DFT results

[r²SCAN] Na3Nb3O6(BO3)2 in #8: unit cell volume (80 atoms) = 954.4 Å³
[SevenNet-0 (machine-learned potential)] NbC (niobium carbide) in #38: cell volume = 47.59 Å³, number of formula units Z = 2
[r²SCAN] Ca4SiO6 in #167: unit-cell volume (hexagonal axes, 66 atoms) = 782.8 Å³
[r²SCAN] AgHfTi2Se6 in P-31m: unit-cell volume (10 atoms) = 229.1 Å³, volume per atom = 22.91 Å³
[r²SCAN] Cs3CuBr2F3 in #12: unit cell volume = 511.9 Å³, number of formula units Z = 2, volume per atom = 28.44 Å³
[PBE] In2VI4 in #55: unit-cell volume = 560.6 Å³, number of formula units Z = 2
[revPBE+D3] Ta4AlC3 MAX phase: volume of the unit cell = 199.5 Å³, number of atoms in the cell = 16, volume per atom = 12.47 Å³
[LDA] Al3NAs2 in #119: cell volume = 207.6 Å³, number of formula units Z = 2, volume per atom = 17.30 Å³
[BEEF-vdW] TaTi2Mo9 in #71: unit cell volume (Z = 2) = 384.6 Å³
[r2SCAN+D4] Hg3RhSe2F5 in C2/m: unit-cell volume = 406.8 Å³, number of atoms in the cell = 22, volume per atom = 18.49 Å³
[r²SCAN] Zr3SiS4 in R-3m: conventional cell volume (hexagonal axes) = 550.8 Å³, number of atoms in the cell = 24
[PBEsol] Ti3ZnC2 MAX phase: unit cell volume (12 atoms) = 147.5 Å³, volume per atom = 12.29 Å³